| Compound | Symmetry | System | Theory | Specific surface energy [J/m2] |
|---|---|---|---|---|
| trinickel nitride | P6₃22 | (10-10) facet, Ni₂N-terminated, with 2 Ni beneath | r2SCAN meta-GGA | 1.89 |